Calculated properties

Compound  Symmetry  Case  Method  Remark  Heat of formation [eV atom⁻¹]  lab value
monoclinic W5Nb  C2/m, no. 12  -  PET-OMat-S (machine-learned potential)  -  0.0  -
tetragonal CoMn3  P4/mmm, no. 123  -  r2SCAN  -  -0.2  -
cubic AlNb6Sb  F4_132, no. 210  2/2 SL  OFR2  -  -0.3  -
orthorhombic GaInSb2  Pmc2_1, no. 26  -  r2SCAN  -  -0.2  -
tetragonal AuPd3La2Si4  P-4m2, no. 115  -  r2SCAN  -  -0.9  -
alpha-Bi2O3  P21/c  -  MACE-MPA-0 (a learned potential that was trained on PBE), at its own relaxed structure and not DFT's  -  -1.2  formation enthalpy = -573.9 kJ/mol
tetragonal MnVB4  I-4m2, no. 119  -  r2SCAN  -  -0.5  -
monoclinic InZn2AgSe4  Pm, no. 6  -  PBEsol  -  -0.5  -
Heusler AlHfPd2  -  -  r2SCAN  -  -0.8  -
Sr2Mg5In5  Pmmm  -  r2SCAN  -  -0.3  -
orthorhombic SnPd4  Fdd2, no. 43  -  r2SCAN  -  -0.4  -
Ti4MoWAl6  C2/m  -  r²SCAN+D3(BJ)  -  -0.4  -
Y2SnN  P63/mmc  -  r2SCAN  -  -1.3  -
tetragonal Ga3Co4Ge  P4/mmm, no. 123  -  HSE06  doubtful  -0.1  -
orthorhombic VNaRbTe3  Cmcm, no. 63  -  r²SCAN+rVV10  -  -0.8  -
hexagonal GaCrVC  P-6m2, no. 187  -  r2SCAN  -  -0.3  -
orthorhombic CrGe2  Pnma, no. 62  -  r2SCAN  -  0.1  -
monoclinic In2Ag2Cu4Ni  C2/m, no. 12  -  HSE06  -  0.0  -
alpha-Cs3Sb2Cl9  P321  -  r²SCAN+rVV10  -  -1.7  -